Simulation summary

Ba1 Ga1 H1 Sn1 [P3m1, trigonal], Ga_Sn, in equilibrium with the phases into which the crystal would decompose | r2SCAN with HSE06 band edges | formation energy with the Fermi level at midgap: 0.41 eV
Bi2 Pd8 Sc1 [Immm, orthorhombic] | r2SCAN | D(EF): 0.33 per eV per atom